{"formula": "CdSc6SiZn4", "sg": "Cmmm", "xc": "r2SCAN+SOC", "remark": "doubtful: it includes the strain energy of another functional's geometry", "formation energy [eV per atom]": -0.45}